## ordered FeGe₀.₂Si₀.₈ [#166]
r2SCAN results
volume per atom: 10.6 Å3/atom

## Ho₂O₂(SO₄) [#15], (310) face
r2SCAN results
surface formation energy: 0.76 J/m2

## HfMo2Mn9 [Cm]
r2SCAN results
Vzz at the Hf nucleus: 10.6 ×10²¹ V/m²
electric field gradient asymmetry η at the hafnium nucleus: 0.92
absolute value of the nuclear quadrupole coupling constant of hafnium: 860 MHz
highest pure quadrupole resonance frequency of hafnium: 168 MHz

## BaSiH6 [Fm-3m]
HSE06 results
remark: doubtful
harmonic average of the effective mass of holes over crystal directions: 0.715 m0

## 4H-SiC, complex of the N interstitial and Cl incorporated on the C sublattice
HSE06 results
remark: N_i can rearrange into a lower defect
E_bind (> 0 is attractive) for EF = Ev + Eg/2: 1.36 eV
E_bind (> 0 is attractive) for n-type limit, EF = Ec: 1.93 eV
E_bind (> 0 is attractive) for neutral pair from neutral constituents: 3.18 eV

## ZnTi₂Te₄ [#12]
PET-OMat-S (machine-learned potential) results
Voigt–Reuss–Hill shear modulus: 22.25 GPa
Hill-averaged Young's modulus: 57.11 GPa
Poisson's ratio (Voigt–Reuss–Hill average): 0.283
longitudinal acoustic velocity (polycrystalline average): 3.409 km/s
transverse elastic wave velocity in the polycrystal: 1.875 km/s
Debye temperature (elastic): 212.3 K

## CsBa2Bi2O7 [I4/mmm]
r²SCAN, with independent particles results
k_film(365 nm): 0.51
film refractive index at 365 nm: 2.08

## arsenene/Sb₂Te₂Se van der Waals heterostructure
HSE06 with r²SCAN's spin-orbit shift results
calculated bandgap of Sb₂Te₂Se: 0.762 eV
calculated bandgap of arsenene: 2.117 eV

## KAgCo2Cl6 [C2/c]
r²SCAN+U+rVV10 results
effective mass of electrons: 31.00 m0

## cubic LaMg(111) on top of orthorhombic KO(111)
r²SCAN+rVV10 results
remark: this method failed a lab check: work of separation
work of separation: 1.62 J/m2

## MoRu₆, slab model of the (001) surface, approx. thickness: 12 Å, orientation: {210} (parent cubic basis), substitution: Co for outermost Ru
PBEsol results
WF: 4.45 eV

## half-Heusler LiAlSi, (100) face, top layer a half-occupied layer of Si, then LiAl
r2SCAN results
calculated band gap at the surface: 0.31 eV

## Si₀.₇₃Al₀.₂₇O₀.₅₄₁N₀.₈₈₃ glass
r²SCAN+rVV10 results
remark: a learned potential made the glass; this method failed its lab check; its conductivities tend to be low
Allen–Feldman thermal conductivity κAF at 300 K: 1.26 W/m·K
α(300 K): 0.610 mm²/s

## Cs₂ThBr₆ [#225], keeping the Cs₂ThI₆ lattice
HSE06+BSE results
remark: doubtful
lowest direct exciton binding energy: 2.152 eV
spectral position of the lowest-energy bright exciton: 3.539 eV
BSE refractive index at 589 nm: 1.798

## LaRhS₃ [#62]
r2SCAN results
shear modulus G: 46.3 GPa
Young's modulus E: 120 GPa
lateral contraction ratio ν: 0.30
ρ: 5.73 g/cm³
B: 98.4 GPa
universal anisotropy factor AU: 0.80

## PdP₂O₆ [#15], holes in the valence band
HSE06 + spin-orbit coupling results
remark: The holes are so heavy that they may hop rather than move in bands, which the calculation assumes
Seebeck coefficient α for a doping density of 1e+18/cm³ at 900 K: 838 μV K⁻¹
Seebeck coefficient α for a doping density of 1e+19/cm³ at 900 K: 639 μV K⁻¹
Seebeck coefficient α for a doping density of 1e+20/cm³ at 900 K: 440 μV K⁻¹
Seebeck coefficient α for a doping density of 1e+21/cm³ at 900 K: 238 μV K⁻¹

## ordered Hf₀.₅Zr₀.₅GeAs [#99], P incorporated on the As sublattice (5-fold site), 1-in-8 replacement
r2SCAN results
lattice constant a: 3.664 angstrom
length of lattice vector c: 8.304 angstrom
average distance from the dopant site to its 5 nearest neighbors: 2.740 angstrom
change in cell volume per atom: -0.622 %

## Pb₂Sb₂S₃Po₂ [#164]
HSE06 results
effective mass of electrons: 0.08 m0

## AgBiSnSe₄ [#74]
r²SCAN+rVV10 results
second-order elastic constant C44: 17.1 GPa
second-order elastic constant C55: 22.0 GPa
second-order elastic constant C66: 6.1 GPa

## Ca2GeO4 [Pnma], interstitial O
r²SCAN with HSE06 band edges results
(−2/−1) defect level above the top of the valence band: 3.23 eV
(−2/−1) defect level below the bottom of the conduction band: 2.24 eV

## AgZn₂AlTe₄ [#121]
r²SCAN+rVV10 results
Ag RMS displacement per axis at 0 K: 0.051 angstrom
Zn RMS displacement per axis at 0 K: 0.051 angstrom
Al RMS displacement per axis at 0 K: 0.054 angstrom
Te RMS displacement per axis at 0 K: 0.040 angstrom

## LiFe₆Ge₅ [#166]
r²SCAN+DMFT at 600 K with a fixed double counting results
relative DMFT spectral weight of the magnetic ions at the poorer gap edge (taken as 0 for no gap or a gap set by a wide band): 0.00 %
site-averaged persistent magnetic moment μ_Fe in DMFT: 1.28 Bohr magnetons

## La₃MnFeS₇ [#173], 600 K
r2SCAN results
size of cubic forces relative to harmonic forces in per cent for classical thermal motion: 26
four-phonon scattering as a percentage of all scattering of heat-carrying phonons: 11
coherence contribution to lattice thermal conductivity in percent: 31

## As₂Se [#164]
r²SCAN+rVV10 results
intraband plasma frequency: 1.16 eV
Fermi velocity vF (rms): 4.18 ×10⁵ m/s
ρ0 × λ: 162 ×10⁻¹⁶ Ω m²
lowest free-carrier plasma energy: 1.05 eV
largest principal plasma frequency: 1.20 eV
ρλ product along the best axis: 156 ×10⁻¹⁶ Ω m²